First-principles data

[r2SCAN] cubic CuNiSc2 (space group Pm-3m, No. 221): total magnetic moment = 0.00 μB/formula unit
[r2SCAN+D4] SiH2Br2 (space group Aea2): total magnetic moment = 0.00 μB/formula unit